Calculated properties

| Crystal | Symmetry | Functional | Result |
|---|---|---|---|
| C14H28Cu2O20 | #2 | r²SCAN+rVV10 | H–O nearest-neighbor distance 0.97 Å; H–C nearest-neighbor distance 1.08 Å; C–O nearest-neighbor distance 1.25 Å; C–C nearest-neighbor distance 1.37 Å; Cu–O nearest-neighbor distance 1.95 Å |
| HfCu6Ga6 | #71 | r2SCAN meta-GGA | Cu–Cu nearest-neighbor distance 2.48 Å; Cu–Ga nearest-neighbor distance 2.48 Å; Ga–Ga nearest-neighbor distance 2.55 Å; Hf–Ga nearest-neighbor distance 2.86 Å |
| BiSc4Te3 | #65 | r²SCAN+rVV10 | Sc–Te nearest-neighbor distance 2.94 Å; Bi–Sc nearest-neighbor distance 2.95 Å |
| MgCu2In | #225 | r2SCAN meta-GGA | Cu–In nearest-neighbor distance 2.73 Å; Mg–Cu nearest-neighbor distance 2.73 Å |